compound & space group & functional & mass density [g/cm3] & formation energy with respect to competing phases [meV/atom] & total DOS at the Fermi energy [per eV per atom] \\
\hline
hexagonal Zr$_5$Si$_3$O & P6$_3$/mcm & r2SCAN & 6.11 & 7 & 0.45 \\